Simulation summary

## PtYBa (P4/nmm)
r2SCAN meta-GGA results
energy above hull: 73 meV/atom
cohesive energy: 4.77 eV/atom
states at Fermi level: 1.15 per eV per atom
unenhanced Sommerfeld coefficient: 8.16 mJ/(mol K²)
density: 7.42 g/cm³
formation energy with spin-orbit coupling: -0.813 eV/atom

## InMgSi (P2<sub>1</sub>/m)
r2SCAN meta-GGA results
energy above hull: 81 meV/atom
cohesive energy: 2.95 eV/atom
states at Fermi level: 0.26 per eV per atom
unenhanced Sommerfeld coefficient: 1.86 mJ/(mol K²)
density: 4.21 g/cm³

## ScBiS<sub>3</sub> (P2<sub>1</sub>/m)
r2SCAN+rVV10 results
vibrational entropy (50 K): 22.0 J/(mol K)
vibrational entropy (100 K): 57.0 J/(mol K)
vibrational entropy (200 K): 118.5 J/(mol K)
vibrational entropy (298 K): 162.5 J/(mol K)
vibrational entropy (600 K): 246.0 J/(mol K)
vibrational entropy (1000 K): 309.0 J/(mol K)

## ScAsO<sub>3</sub> (Pnma)
r2SCAN, harmonic results
ratio of the lowest phonon gap's upper edge to its lower (1 if there is no gap) by r2SCAN: 1
zero-point energy by r2SCAN: 62.9 meV per atom
vibrational entropy at 298 K by r2SCAN: 95.0 J/(mol K)

## Co<sub>2</sub>Mg<sub>2</sub>Si (P4/mbm)
PBEsol+DMFT results
electronic heat capacity coefficient γ: 14.055 mJ/(mol K²)

## Ti<sub>2</sub>TaSe<sub>6</sub> (C2/m), cell parameters taken from TaSn<sub>2</sub>Se<sub>6</sub>
PBEsol+DMFT results
electronic heat capacity coefficient γ: 22.851 mJ/(mol K²)

## La2InGa (P4/mmm)
r2SCAN meta-GGA results
energy above hull: 49 meV/atom
cohesive energy: 3.90 eV/atom
states at Fermi level: 0.53 per eV per atom
unenhanced Sommerfeld coefficient: 5.04 mJ/(mol K²)
density: 6.65 g/cm³

## Bi<sub>2</sub>NiO<sub>6</sub>(001) surface (P4<sub>2</sub>/mnm), 14.7 Å thin film
PBEsol+DMFT results
electronic heat capacity coefficient γ: 20.988 mJ/(mol K²)

## RuMn<sub>2</sub> (P6<sub>3</sub>/mmc)
r2SCAN meta-GGA results
energy above hull: 222 meV/atom
cohesive energy: 4.17 eV/atom
states at Fermi level: 0.79 per eV per atom
unenhanced Sommerfeld coefficient: 5.58 mJ/(mol K²)
density: 9.11 g/cm³

## Ga<sub>4</sub>Pd<sub>3</sub>Y (P4/mmm)
r2SCAN meta-GGA results
energy above hull: 125 meV/atom
cohesive energy: 4.11 eV/atom
states at Fermi level: 0.46 per eV per atom
unenhanced Sommerfeld coefficient: 8.72 mJ/(mol K²)
density: 7.87 g/cm³

## Sn<sub>2</sub>Fe (Fmmm)
PBEsol+DMFT results
electronic heat capacity coefficient γ: 43.68 mJ/(mol K²)

## SnTi<sub>2</sub>In<sub>3</sub>O<sub>6</sub> (C2/m)
PBEsol+DMFT results
electronic heat capacity coefficient γ: 33.92 mJ/(mol K²)